Compound	Space group	Method	Result
CsMg4SbAs2	P4/mmm	MACE-MPA-0+D3(BJ) (machine-learned potential)	unit cell volume 222.1 Å³; number of formula units Z 1; volume per atom 27.76 Å³
Zr2PdNiZn2In2	P-4m2	BEEF-vdW	unit cell volume (8 atoms) 142.4 Å³
WC-type MoP	-	MS2	unit cell volume 28.75 Å³; number of formula units Z 1
TiO2	P42/nmc	AM05	unit cell volume 58.48 Å³; number of formula units Z 2
orthorhombic SrPbO3	Pnma	optB88-vdW	unit cell volume (Z = 4) 303.8 Å³; volume per atom 15.19 Å³
Tl2H2S	C2/m	r²SCAN+rVV10	unit cell volume (10 atoms) 264.7 Å³
RbMgAsCl6	P312	r²SCAN+rVV10	unit cell volume 261.7 Å³; number of atoms in the cell 9
Rb2CaSnO4	I-4	DFT-HSE06	unit cell volume 332.8 Å³; number of atoms in the cell 16; volume per atom 20.80 Å³
In2AlN2As	P3m1	DFT-PBEsol	unit cell volume 102.1 Å³; number of atoms in the cell 6; volume per atom 17.02 Å³
Ca3MgGe6	Pm	DFT-HSE06	unit cell volume 267.2 Å³; number of formula units Z 1
BaPd3O4	Pm-3n	DFT-r2SCAN	unit cell volume (Z = 2) 213.1 Å³
KMgAlP2	C2/m	LAK	unit cell volume (20 atoms) 477.4 Å³; volume per atom 23.87 Å³
WRuGe2	Fm-3m	r²SCAN+D3(BJ)-ATM	unit cell volume 228.8 Å³; number of atoms in the cell 16
CaV2O6	C2/m	DFT-r2SCAN	unit cell volume 255.9 Å³; number of formula units Z 2; volume per atom 14.22 Å³
YbAl2Ge2	P-3m1	DFT-r2SCAN	unit cell volume 104.0 Å³; number of formula units Z 1
HfSi5N8	R-3m	DFT-r2SCAN	unit cell volume (hexagonal axes, Z = 3) 384.9 Å³
HfZr3C2	R-3m	DFT-r2SCAN	unit cell volume (hexagonal axes) 614.9 Å³; number of formula units Z 6
RbTaSe2	P63/mmc	r²SCAN+rVV10	unit cell volume 187.4 Å³; number of atoms in the cell 8; volume per atom 23.43 Å³
Ge3Pb3C2	R3m	PET-OMat-S (machine-learned potential)	unit cell volume (hexagonal axes) 531.2 Å³; number of atoms in the cell 24
SnTiSe4	C2/m	rev-vdW-DF2	unit cell volume 289.2 Å³; number of atoms in the cell 12; volume per atom 24.10 Å³
GaAsO3	Cm	DFT-r2SCAN	unit cell volume (Z = 2) 124.8 Å³
WS2	R-3m	rev-vdW-DF2	unit cell volume (hexagonal axes, Z = 3) 159.5 Å³
Sc3Zr7Mo2N12	C2/m	DFT-r2SCAN	unit cell volume 553.4 Å³; number of atoms in the cell 48
hcp Cd	-	DFT-PBEsol	unit cell volume 41.74 Å³; number of atoms in the cell 2